MgNiPt2O6 in Cmmm, no. 65 (for T = 300 K) was studied in r2SCAN+U, where its ω at 50% κph accumulation (100 nm grains) equals 113 cm-1 and its ω at 90% κph accumulation (100 nm grains) equals 300 cm-1.
CdSb2O6 in P-31m (at 600 K) was studied in r²SCAN, where its ω at 50% κph accumulation (100 nm grains) equals 83 cm-1 and its ω at 90% κph accumulation (100 nm grains) equals 318 cm-1.
Within r2SCAN+rVV10, BaLa2Se4 in Cmcm (at 600 K) is found to have an ω at 50% κph accumulation (100 nm grains) of 59 cm-1 and an ω at 90% κph accumulation (100 nm grains) of 156 cm-1.
Li5TaO5 in C2/c, no. 15 (for T = 300 K) was studied in r²SCAN, where its ω at 50% κph accumulation (100 nm grains) equals 72 cm-1 and its ω at 90% κph accumulation (100 nm grains) equals 270 cm-1.
Within r²SCAN, SrSiTeO6 in P312, no. 149 (for T = 300 K) is found to have an ω at 50% κph accumulation (100 nm grains) of 98 cm-1 and an ω at 90% κph accumulation (100 nm grains) of 261 cm-1.
Ba7Pt(BO3)6 in R-3, no. 148 (for T = 300 K) was studied in r²SCAN, where its ω at 50% κph accumulation (100 nm grains) equals 41 cm-1 and its ω at 90% κph accumulation (100 nm grains) equals 118 cm-1.
Within r2SCAN+rVV10, GeAsTe in Pnna, no. 52 (for T = 600 K) is found to have an ω at 50% κph accumulation (100 nm grains) of 33 cm-1 and an ω at 90% κph accumulation (100 nm grains) of 95 cm-1.
AlVMoO6 in P42nm, no. 102 (for T = 600 K) was studied in r2SCAN+U, where its ω at 50% κph accumulation (100 nm grains) equals 131 cm-1 and its ω at 90% κph accumulation (100 nm grains) equals 332 cm-1.